| Crystal | Space group | Case | Functional | Remark | Result |
|---|---|---|---|---|---|
| Y2ZnO4 | C2/m | Y on Zn's site, in the growth that favours it most | r²SCAN with HSE06 band edges | - | defect formation energy at the valence band maximum (q = +1) -1.48 eV; defect formation energy at the valence band maximum (q = 0) 2.05 eV; defect formation energy at the valence band maximum (q = -1) 5.32 eV; defect formation energy at the valence band maximum (q = -2) 8.76 eV; defect formation energy at the valence band maximum (q = -3) 12.33 eV |
| CuGeAsS | R3m, no. 160 | V_S defect, in the growth that favours it most | r²SCAN with HSE06 band edges | further charges may be stable | defect formation energy at the valence band maximum (q = 0) 0.74 eV |
| ZnIn2TeSe3 | P1 | Te on Se's site, site 1a at 0.65 0.62 0.75, in the growth that favours it most | r²SCAN+rVV10 with HSE06 band edges | - | defect formation energy at the valence band maximum (q = +2) 0.59 eV; defect formation energy at the valence band maximum (q = +1) 0.44 eV; defect formation energy at the valence band maximum (q = 0) 0.05 eV |
| holmium orthoarsenate | I4₁/amd, no. 141 | V_O defect, in the growth that favours it most | r²SCAN with HSE06 band edges | further charges may be stable | defect formation energy at the valence band maximum (q = +2) -3.59 eV; defect formation energy at the valence band maximum (q = +1) -1.30 eV; defect formation energy at the valence band maximum (q = 0) 0.58 eV |
| ordered AgGa₀.₅Al₀.₅S₂ | I-4, no. 82 | V_Ag defect, site 2c at 0 0.5 0.25, in the growth that favours it most | r²SCAN with HSE06 band edges | further charges may be stable | defect formation energy at the valence band maximum (q = +1) 1.40 eV; defect formation energy at the valence band maximum (q = 0) 1.00 eV; defect formation energy at the valence band maximum (q = -1) 1.32 eV |
| kesterite Ag2ZnGeS4 | I-4 | interstitial H, in the growth that favours it most | r²SCAN with HSE06 band edges | - | defect formation energy at the valence band maximum (q = +1) 0.35 eV; defect formation energy at the valence band maximum (q = -1) 3.64 eV |
| Sr₂Zr₃O₈ | C2/m, no. 12 | Srᵢ defect, in the growth that favours it most | r²SCAN with HSE06 band edges | further charges may be stable | defect formation energy at the valence band maximum (q = +2) -6.16 eV; defect formation energy at the valence band maximum (q = +1) -1.65 eV |
| wurtzite beryllium telluride | - | V_Te defect, in the growth that favours it most | r²SCAN with HSE06 band edges | further charges may be stable | defect formation energy at the valence band maximum (q = +2) 1.54 eV; defect formation energy at the valence band maximum (q = +1) 2.63 eV; defect formation energy at the valence band maximum (q = 0) 3.90 eV; defect formation energy at the valence band maximum (q = -1) 5.91 eV; defect formation energy at the valence band maximum (q = -2) 7.87 eV |
| CaMgP2O7 | P-1 | interstitial Mg, in the growth that favours it most | r²SCAN with HSE06 band edges | further charges may be stable | defect formation energy at the valence band maximum (q = +2) -4.24 eV; defect formation energy at the valence band maximum (q = +1) 1.22 eV; defect formation energy at the valence band maximum (q = 0) 6.14 eV |
| niobium trisulfide | P2₁/c, no. 14 | N_S defect, site 4e at 0.13 0.07 0.92, in the growth that favours it most | r²SCAN+rVV10 with HSE06 band edges | - | defect formation energy at the valence band maximum (q = +1) 1.46 eV; defect formation energy at the valence band maximum (q = 0) 1.93 eV; defect formation energy at the valence band maximum (q = -1) 2.85 eV |
| PX-phase lead titanium oxide | - | V_Ti defect, in the growth that favours it most | r²SCAN with HSE06 band edges | - | defect formation energy at the valence band maximum (q = +2) 2.40 eV; defect formation energy at the valence band maximum (q = +1) 3.31 eV; defect formation energy at the valence band maximum (q = 0) 3.59 eV; defect formation energy at the valence band maximum (q = -1) 5.21 eV; defect formation energy at the valence band maximum (q = -2) 6.21 eV; defect formation energy at the valence band maximum (q = -4) 10.18 eV |
| LaYTe3 | Cmcm | La on Y's site, in the growth that favours it most | r²SCAN+rVV10 with HSE06 band edges | - | defect formation energy at the valence band maximum (q = 0) 0.48 eV |
| Dion–Jacobson CsBa₂Ta₃O₁₀ | - | Hᵢ defect, in the growth that favours it most | r²SCAN with HSE06 band edges | - | defect formation energy at the valence band maximum (q = +1) -2.20 eV; defect formation energy at the valence band maximum (q = 0) 1.17 eV |
| monoclinic As2Se3 | P21/c | interstitial Co, in the growth that favours it most | r²SCAN+rVV10 with HSE06 band edges | - | defect formation energy at the valence band maximum (q = +3) 0.36 eV; defect formation energy at the valence band maximum (q = +2) 0.04 eV; defect formation energy at the valence band maximum (q = +1) 0.41 eV; defect formation energy at the valence band maximum (q = 0) 1.93 eV; defect formation energy at the valence band maximum (q = -1) 3.06 eV |
| Cu2Al2SeS3 | C2 | Al on Cu's site, in the growth that favours it most | r²SCAN with HSE06 band edges | - | defect formation energy at the valence band maximum (q = +2) -0.95 eV; defect formation energy at the valence band maximum (q = +1) 0.97 eV; defect formation energy at the valence band maximum (q = 0) 2.49 eV; defect formation energy at the valence band maximum (q = -1) 5.46 eV; defect formation energy at the valence band maximum (q = -2) 8.13 eV; defect formation energy at the valence band maximum (q = -3) 11.86 eV |
| Ta4Co5As5 | I-4 | S on As's site, site 2c at 0 0.5 0.25, in the growth that favours it most | r²SCAN with HSE06 band edges | - | defect formation energy at the valence band maximum (q = +1) 0.01 eV; defect formation energy at the valence band maximum (q = 0) 1.85 eV |
| Ba₄AgAuO₆ | Cmcm, no. 63 | Sr_Ag defect, in the growth that favours it most | r²SCAN with HSE06 band edges | - | defect formation energy at the valence band maximum (q = +1) 0.24 eV; defect formation energy at the valence band maximum (q = -1) 4.58 eV |
| CaY₂ZrO₆ | R3, no. 146 | Hᵢ defect, in the growth that favours it most | r²SCAN with HSE06 band edges | - | defect formation energy at the valence band maximum (q = +1) -2.05 eV; defect formation energy at the valence band maximum (q = -1) 5.82 eV |
| lanthanum copper oxyselenide | P4/nmm, no. 129 | Mg_Cu defect, in the growth that favours it most | r²SCAN with HSE06 band edges | further charges may be stable | defect formation energy at the valence band maximum (q = +1) 0.46 eV; defect formation energy at the valence band maximum (q = -1) 4.92 eV |
| LiCa₇Ge₃H₃ | Pnma, no. 62 | V_Li defect, in the growth that favours it most | r²SCAN with HSE06 band edges | further charges may be stable | defect formation energy at the valence band maximum (q = +1) 1.09 eV; defect formation energy at the valence band maximum (q = -1) 0.99 eV |
| Ag₁₀Si₃S₁₁ | P-1, no. 2 | N_S defect, site 2i at 0.48 0.4 0.43, in the growth that favours it most | r²SCAN with HSE06 band edges | - | defect formation energy at the valence band maximum (q = 0) 2.20 eV; defect formation energy at the valence band maximum (q = -1) 2.25 eV |
| SrMg₃TiN₄ | I4₁/a, no. 88 | vanadium at the Mg position, site 16f at 0.02 0.41 0.06, in the growth that favours it most | r²SCAN with HSE06 band edges | - | defect formation energy at the valence band maximum (q = +3) -4.88 eV; defect formation energy at the valence band maximum (q = +2) -3.16 eV; defect formation energy at the valence band maximum (q = +1) -1.15 eV; defect formation energy at the valence band maximum (q = 0) 1.80 eV; defect formation energy at the valence band maximum (q = -1) 4.95 eV; defect formation energy at the valence band maximum (q = -2) 8.49 eV |
| silver cobalt oxide | P6₃/mmc, no. 194 | Cd_Ag defect, site 2a at 0 0 0, in the growth that favours it most | r²SCAN with HSE06 band edges | further charges may be stable | defect formation energy at the valence band maximum (q = +1) -0.58 eV; defect formation energy at the valence band maximum (q = -1) 4.89 eV |
| BiGaIr2S6 | P21/m | Ga on Ir's site, site 2e at 0.46 0.25 0.35, in the growth that favours it most | r²SCAN with HSE06 band edges | - | defect formation energy at the valence band maximum (q = 0) 0.10 eV |